DFT (r2SCAN) predicts that antiperovskite Mg3AsN [#221] has a unit cell volume (5 atoms) of 73.95 Å³.
SG4 gives Ru2TaV3 [#123] a unit cell volume (Z = 1) of 83.24 Å³.
r²SCAN+rVV10 gives PdAuTe2 [P4/mmm] a unit cell volume (4 atoms) of 92.56 Å³ and a volume per atom of 23.14 Å³.
r²SCAN+U predicts that Mo2Ag6O9 [#166] has a unit cell volume (hexagonal axes) of 772.6 Å³ and a number of formula units Z of 3.
revM06 predicts that Al2S2Se [#109] has a unit cell volume of 477.9 Å³, a number of atoms in the cell of 20 and a volume per atom of 23.90 Å³.
DFT (PBE) predicts that Al2Ga5In3Sb10 [#6] has a unit cell volume of 639.8 Å³ and a number of formula units Z of 1.
GFN1-xTB (tight binding) predicts that TaMoW2Se8 [Pmm2] has a unit cell volume of 225.4 Å³ and a number of atoms in the cell of 12.
MACE-MPA-0+D3(BJ) (machine-learned potential) predicts that AlIn2As3 [#9] has a unit cell volume of 635.6 Å³ and a number of formula units Z of 4.